Calculated properties

With DFT (r2SCAN), we obtain for Ca8NiP (space group R3m, no. 160) a calculated bandgap of 0.00 eV. Calculations on SbTeTh (space group P4/nmm, no. 129) with DFT (PBEsol) yield a ρ_ph(300 K) along the most conductive axis of 14.69 micro-ohm cm, a ratio of the largest to the smallest principal resistivity of 13.57, a resistivity due to phonon scattering at 77 K, calculated with Ziman's formula of 4.22 micro-ohm cm, a phonon-limited temperature coefficient of resistivity α (300 K) of 0.35 % per K, an electron momentum relaxation time at room temperature (Drude model) of 12.8 fs and a PBEsol plasma energy of 4.24 eV. Calculations on Ba2CdO6W (space group I4/m, no. 87) with DFT (r2SCAN) yield a ρ of 7.58 g/cc, an energy relative to competing phases of -32 meV atom⁻¹ and an energy of cohesion of 5.66 eV/atom. With rev-vdW-DF2, we obtain for a free-standing 2D crystal of CdH4O4Zn (space group P2/m, no. 10) (1-layer) a cleaving energy of 0.48 J m⁻². With r²SCAN+rVV10, we obtain for TlCuO (space group C2/m) a ρ of 8.06 g/cc, an energy relative to competing phases of 77 meV atom⁻¹ and an energy of cohesion of 3.64 eV/atom. With DFT (PBEsol), we obtain for C (space group Fd-3m, no. 227) (under 15 GPa) an a-axis length of 3.517 Å, a ρ of 3.669 g/cc, a mean nearest-neighbour (NN) spacing of 1.523 Å, a shortest C–X distance (X in the first shell) of 1.523 Å, a d_max from C to its first coordination shell of 1.523 Å and a volume change of -3.101 %. Experimentally, C (diamond, Fd-3m) at ambient pressure has a = 3.567 Å (298 K, natural specimen, X-ray diffraction) and a density of 3.51 g/cm³ (298 K, type I). With r²SCAN+rVV10, we obtain for As2Ba2Hg (space group Ibam, no. 72) a K_0 of 42 GPa. With DFT (r2SCAN), we obtain for Ir2Si2Y (space group I4/mmm, no. 139) a net magnetization of 0.00 μB/atom. Calculations on O6SSb2 (space group P21212, no. 18) with r²SCAN+D4 yield a net magnetization of 0.00 μB/atom. With hybrid DFT (HSE06), we obtain for K2HfI6 (space group I4/m) a calculated bandgap of 3.05 eV. Calculations on Mn2O3 (space group Ia-3) (u: 8.7, double counting: following, kelvin: 600) with PBEsol+DMFT at 600 K with U = 8.7 eV yield a share of the density of states projected onto magnetic ions at the poorer gap edge in dynamical mean-field theory (0 if there is no gap or a wide band sets it) of 64 %. Calculations on a neutral Li interstitial in chalcopyrite LiInTe2 (space group I-42d) (32-atom cell) with DFT (r2SCAN) yield a max. displacement of host atoms of 0.281 Å. With r²SCAN+rVV10, we obtain for F4SnSr (space group P4/nmm, no. 129) a volume per atom of 15.3 A^3/atom. Calculations on a Pt5Si2(31-1) slab (space group C2/c, no. 15) with DFT (r2SCAN) yield a work function Φ of 5.31 eV. Calculations on TiTa2C3 (space group I4/mmm) with DFT (PBEsol) yield a resistivity ρ at 300 K of 14.5 micro-ohm cm. With r²SCAN+rVV10, we obtain for Te5Zr (space group Cmcm, no. 63) an E_form of -0.57 eV/atom.